DFT results

CsRb2CuO2 (Pnnm, orthorhombic); r2SCAN+rVV10; E above hull 15 meV per atom; cohesive energy of the solid 3.21 eV per atom; crystallographic density D_x 4.62 g cm⁻³
Ca4P2Se (Fd-3m, cubic); r2SCAN+rVV10; E above hull 96 meV per atom; cohesive energy of the solid 4.19 eV per atom; crystallographic density D_x 2.31 g cm⁻³
Bi2CdHfO6 (R3, rhombohedral); DFT-r2SCAN; E above hull 44 meV per atom; cohesive energy of the solid 4.90 eV per atom; crystallographic density D_x 9.08 g cm⁻³; spin-orbit-corrected formation energy per atom -1.899 eV per atom
C16H15NO2S (P-1); r2SCAN+rVV10; E above hull 177 meV per atom; cohesive energy of the solid 5.04 eV per atom; crystallographic density D_x 1.47 g cm⁻³
C2H3N3S (P21/c, monoclinic); r2SCAN+rVV10; E above hull 223 meV per atom; cohesive energy of the solid 4.41 eV per atom; crystallographic density D_x 1.73 g cm⁻³
CaPdF4 (I-4m2); DFT-r2SCAN; E above hull 131 meV per atom; cohesive energy of the solid 4.31 eV per atom; crystallographic density D_x 4.24 g cm⁻³; vs expt.: CaPdF4 (KBrF4 type, I4/mcm): density 4.58 g/cm³ (X-ray)
Ag2Be2F7 (C2/m, monoclinic); DFT-r2SCAN; E above hull 13 meV per atom; cohesive energy of the solid 4.25 eV per atom; crystallographic density D_x 4.34 g cm⁻³
Li3CrH7 (Cm); DFT-r2SCAN; E above hull 49 meV per atom; cohesive energy of the solid 2.49 eV per atom; crystallographic density D_x 1.55 g cm⁻³
AlNbO4 (F-43m, cubic); DFT-r2SCAN; E above hull 116 meV per atom; cohesive energy of the solid 6.54 eV per atom; crystallographic density D_x 2.16 g cm⁻³
SrAg2TiF8 (P2/m, monoclinic); DFT-r2SCAN; E above hull 64 meV per atom; cohesive energy of the solid 4.55 eV per atom; crystallographic density D_x 4.68 g cm⁻³
Na2Ge2S5 (Cmcm, orthorhombic); DFT-r2SCAN; E above hull 7 meV per atom; cohesive energy of the solid 3.55 eV per atom; crystallographic density D_x 2.65 g cm⁻³; vs expt.: Na2Ge2S5 (orthorhombic): density 2.71 g/cm³ (calculated from lattice parameters, X-ray)
CsYSnTe3 (P21/m, monoclinic); r2SCAN+rVV10; E above hull 6 meV per atom; cohesive energy of the solid 3.89 eV per atom; crystallographic density D_x 4.99 g cm⁻³; spin-orbit-corrected formation energy per atom -1.196 eV per atom
InNbF5 (Imma, orthorhombic); DFT-r2SCAN; E above hull 73 meV per atom; cohesive energy of the solid 4.72 eV per atom; crystallographic density D_x 3.74 g cm⁻³
Sr2PdSn2O8 (C2/m, monoclinic); DFT-r2SCAN; E above hull 0.0 meV per atom; cohesive energy of the solid 4.87 eV per atom; crystallographic density D_x 5.70 g cm⁻³; spin-orbit-corrected formation energy per atom -2.026 eV per atom
FrRaBi (Pnma, orthorhombic); r2SCAN+rVV10; E above hull 0.0 meV per atom; crystallographic density D_x 6.89 g cm⁻³; spin-orbit-corrected formation energy per atom -0.830 eV per atom
AgB2S4O16 (P-1, triclinic); DFT-r2SCAN; E above hull 0.0 meV per atom; cohesive energy of the solid 4.61 eV per atom; crystallographic density D_x 2.86 g cm⁻³